| crystal | symmetry | system | functional | remark | result |
|---|---|---|---|---|---|
| LuLaO2 | R-3m | neutral La vacancy, 28-atom cell | r²SCAN+D3(BJ)-ATM | - | density of states within about 0.4 eV of the Fermi level 0.271 states/eV per atom |
| K<sub>2</sub>HAsO<sub>4</sub>·6H<sub>2</sub>O | Cc, #9 | - | r2SCAN | - | hole mass (along a) 21 m_e; hole mass (along b) 28 m_e |
| AlGa<sub>2</sub>Ir<sub>2</sub>NiZr<sub>3</sub> | Amm2, #38 | - | r2SCAN | - | field gradient Vzz (Ni) 3.06 ×10²¹ V/m²; field gradient's asymmetry (Ni) 0.41; quadrupole coupling size (Ni) 12.0 MHz; highest NQR line (Ni) 6.16 MHz; field gradient Vzz (Ga) 2.87 ×10²¹ V/m²; field gradient's asymmetry (Ga) 0.96 |
| InNb<sub>3</sub>B<sub>2</sub> | P6<sub>3</sub>/mmc, #194 | - | r2SCAN | - | energy of formation -0.5 eV/atom |
| In<sub>5</sub>AuSr | P4/mmm, #123 | - | r2SCAN | - | states at the Fermi level per eV per atom of its element (Sr 4d) 0.35; states at the Fermi level per eV per atom of its element (Au 5d) 0.11; states at the Fermi level per eV per atom of its element (In 5s) 0.10; states at the Fermi level per eV per atom of its element (In 5p) 0.37 |
| SrEuZnN2 | I4mm | - | r2SCAN | - | site moments (Eu) 6.49 μB |
| MoNb<sub>2</sub>Hf | Immm, #71 | - | r2SCAN | - | width of hyperbolic range 0.00 eV; mean interband ε2 from 800 to 2500 nm 35 |
| AuTlThSe<sub>3</sub> | Cmcm, #63 | - | PET-OMat-S (machine-learned potential) | - | energy of formation -1.0 eV/atom |
| SnFr<sub>2</sub>At<sub>2</sub>Cl<sub>2</sub> | I4/mmm, #139 | - | r²SCAN+rVV10 | - | band centre from the valence band top (filled shells, Cl 3p) -3.59 eV |
| InIrLi<sub>2</sub> | F-43m, #216 | - | r2SCAN | - | reflectance (450 nm) 58 %; reflectance (550 nm) 64 %; reflectance (633 nm) 69 %; reflectance (650 nm) 70 % |
| GaLaOSe<sub>2</sub> | Pca2<sub>1</sub>, #29 | - | r2SCAN | - | strongest Raman line 153 cm-1; strongest Raman line percent of area 49; strongest Raman line efficiency 1600 ×10⁻⁹ per cm per sr; total Raman efficiency 3300 ×10⁻⁹ per cm per sr; mean electronic permittivity 6.30 |
| tetragonal niobium oxyphosphate | - | - | r2SCAN | - | shear modulus 59.4 GPa; Young's modulus 134 GPa; Poisson ratio 0.13; density 4.00 g/cm³; hydrostatic bulk modulus 59.6 GPa; universal anisotropy index 0.94 |
| orthorhombic NaTaO3 | Pnma | at 300 K | r2SCAN | - | lattice thermal conductivity (a) 4.7 W/(m K); lattice thermal conductivity (b) 4.3 W/(m K); lattice thermal conductivity (c) 4.7 W/(m K) |
| Al<sub>4</sub>CoMg | Pmma, #51 | - | PBEsol | - | resistivity at 300 K of a square wire 8 nm wide 20.9 μΩ cm |
| Mg<sub>3</sub>SeS<sub>2</sub> | Immm, #71 | electrons | HSE06 with spin–orbit coupling | - | Seebeck coefficient at 600 K (doping 1e+18 per cm³) -535 μV/K; Seebeck coefficient at 600 K (doping 1e+19 per cm³) -339 μV/K; Seebeck coefficient at 600 K (doping 1e+20 per cm³) -157 μV/K; Seebeck coefficient at 600 K (doping 1e+21 per cm³) -44 μV/K |
| GaAlBaSe<sub>4</sub> | Ama2, #40 | +1.5% uniaxial strain along [001] | PBEsol | - | lowest optical phonon at the zone centre (negative if imaginary) 33.77 cm⁻¹; mean electronic relative permittivity 5.871; long-wavelength refractive index (mean over directions) 2.423 |
| Al<sub>3</sub>Dy | Pm-3m, #221 | - | r2SCAN | - | unscreened plasma energy of free electrons 6.03 eV; lowest plasmon 15.18 eV; sunlight absorbed by an opaque piece 40 %; daylight through a 10 nm film 12 %; mean interband ε2 from 800 to 2500 nm 11 |
| ZnSc2O4 | Fd-3m | holes | r²SCAN with spin–orbit coupling | - | Seebeck coefficient at 900 K (doping 1e+18 per cm³) 824 μV/K; Seebeck coefficient at 900 K (doping 1e+19 per cm³) 626 μV/K; Seebeck coefficient at 900 K (doping 1e+20 per cm³) 428 μV/K; Seebeck coefficient at 900 K (doping 1e+21 per cm³) 232 μV/K |
| HgMgTe<sub>2</sub> | R3m, #160 | wavelength: 355, thickness: 2000, diameter: 80, bias: 5, gap: HSE06, bands: hse06 | a photodiode's simulation (drift-diffusion, with HSE06's gap and carriers and r²SCAN's spectrum) | - | photodiode bandwidth 8.79 GHz; quantum efficiency at 355 nm 100 %; bandwidth-efficiency product 8.79 GHz; saturation current density 771.4 A/cm² |
| ZnNiLa<sub>2</sub> | Amm2, #38 | at 4.5 GPa | PBEsol | - | volume 22 Å³/atom |
| MnTe<sub>5</sub> | Cmmm, #65 | - | r²SCAN+rVV10 | - | sizes of spin moments (with spin-orbit coupling, Mn) 4.22 μB |
| Ga<sub>3</sub>Zn<sub>5</sub>Y<sub>2</sub> | P-4m2, #115 | - | r2SCAN | - | nearest neighbours (Zn–Ga) 2.39 Å; nearest neighbours (Zn–Zn) 2.48 Å; nearest neighbours (Ga–Ga) 2.56 Å; nearest neighbours (Y–Ga) 3.13 Å |
| Ca3ScZr2As6 | C2/m | - | r2SCAN | - | resistivity times mean free path along worst axis 66.2 ×10⁻¹⁶ Ω m² |
| Cs2AlF5 | P4/mmm | - | DSH | - | computed band gap 11.8 eV |
| Ba3Sr3Sb2N2 | P63/mmc | holes | r²SCAN with spin–orbit coupling | The undoped crystal's own electrons and holes change the coefficient by 10 μV/K or more up to 10¹⁸ per cm³ at 900 K, and the second set's often at heavier doping and lower temperature too. Those values hang on the gap, and on giving electrons and holes the same relaxation time. r2SCAN usually makes a gap too narrow. HSE06 gives these bands a gap of 1.25 eV | Seebeck coefficient at 600 K (doping 1e+18 per cm³) 476 μV/K; Seebeck coefficient at 600 K (doping 1e+19 per cm³) 287 μV/K; Seebeck coefficient at 600 K (doping 1e+20 per cm³) 144 μV/K |
| TaLiO<sub>2</sub> | P6<sub>3</sub>/mmc, #194 | fluorine-for-oxygen substitution (F<sub>O</sub>) | r²SCAN with HSE06 band edges | further charges may be stable | zero phonon line (hole capture at charge 0) 1.39 eV; relaxation energy (hole capture at charge 0) 0.86 eV; mean phonon energy (hole capture at charge 0) 43 meV; lower bound on the Huang Rhys factor (hole capture at charge 0) 19.7; classical barrier to nonradiative capture (hole capture at charge 0) 0.08 eV |
| HfLi<sub>2</sub>K<sub>2</sub>S<sub>4</sub> | C2/m, #12 | - | r2SCAN | - | computed band gap 1.8 eV |
| LiTlAl2Br8 | P-3 | - | r²SCAN+rVV10 shifted to the HSE06 gap | - | refractive index at long wavelengths 1.87; electronic permittivity 3.49; refractive index at 589 nm 1.91; birefringence at long wavelengths 0.010; birefringence at 589 nm 0.011; Abbe number 31 |
| BiSF | Pnma, #62 | electrons | HSE06 with spin–orbit coupling | - | Seebeck coefficient at 600 K (doping 1e+18 per cm³) -644 μV/K; Seebeck coefficient at 600 K (doping 1e+19 per cm³) -446 μV/K; Seebeck coefficient at 600 K (doping 1e+20 per cm³) -250 μV/K; Seebeck coefficient at 600 K (doping 1e+21 per cm³) -79 μV/K |
| SnIn<sub>9</sub>Ca<sub>2</sub> | P4/mmm, #123 | - | r2SCAN | - | reflectance (450 nm) 82 %; reflectance (550 nm) 85 %; reflectance (633 nm) 86 %; reflectance (650 nm) 86 % |
| CaAg2SnSe4 | I222 | - | r²SCAN+rVV10 | - | field gradient Vzz (Ag) -14.3 ×10²¹ V/m²; field gradient's asymmetry (Ag) 0.76; field gradient Vzz (Ca) -2.22 ×10²¹ V/m²; field gradient's asymmetry (Ca) 0.05; quadrupole coupling size (Ca) 2.19 MHz; highest NQR line (Ca) 0.470 MHz |
| AuAg<sub>2</sub>Mg<sub>4</sub> | R-3m, #166 | - | r2SCAN | - | unscreened plasma energy of free electrons 5.85 eV; least unscreened plasma energy over polarisations 4.50 eV; lowest plasmon 8.63 eV; plasmonic quality −ε1/ε2 at 633 nm 1.0; sunlight absorbed by an opaque piece 23 %; daylight through a 10 nm film 24 % |